At the PET-MAD-S 1.6 (machine-learned potential) level, Mg5In [R32] shows a unit cell volume (hexagonal axes) of 405.2 Å³, a number of formula units Z of 3 and a volume per atom of 22.51 Å³.